Simulation summary

ZrBN (No. 63)
functional: a learned potential, on a structure that the potential relaxed and DFT didn't
volume of the MLFF-optimized structure without DFT optimization: 9.88 Å³ per atom
MLIP formation energy (MLIP-relaxed structure, no DFT relaxation): -1.329 eV per atom
ML-potential decomposition energy (negative if stable, structure relaxed by the potential and not by DFT): 176 meV per atom

BaCu₂Ga₂ (No. 139)
functional: r2SCAN meta-GGA
imaginary part of the dielectric constant due to interband transitions at 0.5 eV: 18
imaginary part of the dielectric constant due to interband transitions at 0.75 eV: 16
imaginary part of the dielectric constant due to interband transitions at 1 eV: 17
imaginary part of the dielectric constant due to interband transitions at 1.25 eV: 23
imaginary part of the dielectric constant due to interband transitions at 1.5 eV: 31
imaginary part of the dielectric constant due to interband transitions at 2 eV: 14

α-K₂Hg₃Sn₂S₈
functional: r2SCAN+rVV10
E_hull: 1 meV per atom
cohesive energy per atom: 3.03 eV per atom
theoretical density: 4.80 g/cm3
formation enthalpy with spin-orbit coupling: -0.656 eV per atom
observed: density 4.816 g/cm³ (α, orthorhombic, X-ray density)

Cu₃PSe₃S (No. 8), hole carriers
functional: r2SCAN + SOC
remark: The undoped crystal's own electrons and holes change the coefficient by 10 μV/K or more up to 10¹⁹ per cm³ at 600 K and up to 10²⁰ at 900 K, and the second set's often at heavier doping and lower temperature too. Those values, of which some even have their sign reversed, hang on the gap, and on giving electrons and holes the same relaxation time. r2SCAN usually makes a gap too narrow. HSE06 gives these bands a gap of 1.10 eV
900 K Seebeck coefficient when doped to 1e+18 carriers per cubic centimeter: -3 μV/K
900 K Seebeck coefficient when doped to 1e+19 carriers per cubic centimeter: 166 μV/K
900 K Seebeck coefficient when doped to 1e+20 carriers per cubic centimeter: 344 μV/K
900 K Seebeck coefficient when doped to 1e+21 carriers per cubic centimeter: 184 μV/K